compound & symmetry & theory & remark & result \\
\hline
Cu2 Pd5 V1 & I4/mmm & DFT-r2SCAN & - & unit cell volume (16 atoms) 222.4 Å³ \\
Ca3 Mn1 Re1 Se7 & I4mm & PET-OMat-S (machine-learned potential) & - & unit cell volume (24 atoms) 615.7 Å³ \\
rocksalt dysprosium arsenide & - & r²SCANh & - & unit cell volume (8 atoms) 195.4 Å³ \\
C20H14MnO10 & P-1 & r²SCAN+rVV10 & - & unit cell volume (45 atoms) 419.9 Å³ \\
ordered In0.25Ga0.75P & P-4m2 & GFN1-xTB (tight binding) & - & unit cell volume (8 atoms) 185.2 Å³ \\
Bi2O2Se & I4/mmm & PET-OMAD-S (machine-learned potential) & - & unit cell volume (10 atoms) 181.9 Å³ \\
Mg5Ir6Al & Immm & DFT-PBEsol & - & unit cell volume 345.4 Å³; number of formula units Z 2 \\
Sb2 Sr1 & P21/m & PET-OMat-S (machine-learned potential) & - & unit cell volume 195.1 Å³; number of atoms in the cell 6; volume per atom 32.52 Å³ \\
InSbO2 & P63/mmc & SCAN & - & unit cell volume (8 atoms) 127.8 Å³ \\
KZn2Al2 & I4/mmm & PBE+D3(BJ) & - & unit cell volume 213.7 Å³; number of formula units Z 2 \\
zincblende SiGe & - & PET-OMat-S (machine-learned potential) & - & unit cell volume 175.6 Å³; number of formula units Z 4 \\
CsCl-type LiPd & Pm-3m & WC & - & unit cell volume 25.61 Å³; number of formula units Z 1 \\
Co1 S4 Sc1 V1 & Cm & r²SCAN+rVV10 & - & unit cell volume (Z = 2) 242.5 Å³; volume per atom 17.32 Å³ \\
As2 Ga1 In2 Sb1 & Imm2 & DFT-PBEsol & - & unit cell volume (Z = 2) 339.3 Å³ \\
Ag1 Ca2 O6 Ta1 & P21/m & DFT-r2SCAN & - & unit cell volume 257.6 Å³; number of formula units Z 2 \\
Ru1 Ta3 & P4/mmm & rev-vdW-DF2 & - & unit cell volume (4 atoms) 67.27 Å³ \\
Co1 Mg5 Ni2 O8 & P4/mmm & DFT-r2SCAN & not the ground state & unit cell volume (16 atoms) 148.6 Å³ \\
Cl1 P1 Te1 & P3m1 & DFT (LDA) & - & unit cell volume (Z = 1) 69.46 Å³ \\
Fe7 Mn1 & Fm-3m & SevenNet-l3i5 (machine-learned potential) & - & unit cell volume 345.1 Å³; number of formula units Z 4 \\
Co5 Cu3 & P-6m2 & SevenNet-l3i5 (machine-learned potential) & - & unit cell volume 89.97 Å³; number of atoms in the cell 8 \\
Ru3 Sn7 & Im-3m & r²SCANh & - & unit cell volume (40 atoms) 819.2 Å³; volume per atom 20.48 Å³ \\
F1 I3 Th1 & Cmc21 & r²SCAN+rVV10 & - & unit cell volume 719.2 Å³; number of formula units Z 4 \\
hafnium tetrachloride (HfCl4) & P2/c & MACE-MPA-0+D3(BJ) (machine-learned potential) & - & unit cell volume 277.9 Å³; number of formula units Z 2; volume per atom 27.79 Å³ \\
Al1 Mg1 N3 Si1 & P21 & r²SCAN+rVV10 & - & unit cell volume 125.9 Å³; number of formula units Z 2; volume per atom 10.49 Å³ \\
benitoite-type BaSi4O9 & - & DFT-r2SCAN & - & unit cell volume 344.1 Å³; number of formula units Z 2 \\
Cr1 S32 Y16 Zn7 & P-43m & r²SCANh & - & unit cell volume 1326 Å³; number of atoms in the cell 56; volume per atom 23.67 Å³ \\
ordered Ta0.5Nb0.5N & Pmm2 & DFT-PBEsol & - & unit cell volume (8 atoms) 85.19 Å³ \\
Fe2 Rb1 S2 Se1 & Cmcm & DFT-r2SCAN & - & unit cell volume 604.3 Å³; number of formula units Z 4 \\
Co1 Er1 Mn1 Si2 & I-4m2 & DFT-PBEsol & not the ground state & unit cell volume (10 atoms) 146.1 Å³; volume per atom 14.61 Å³ \\
silicon disulfide (SiS2) & Pna21 & BLYP & - & unit cell volume (Z = 4) 297.2 Å³ \\
Ag3 Ba1 O6 Sr2 & C2/m & DFT (LDA) & - & unit cell volume (Z = 2) 353.9 Å³ \\
Ti2RuMoN4 & P-6m2 & PET-OMAD-S (machine-learned potential) & - & unit cell volume 76.91 Å³; number of formula units Z 1 \\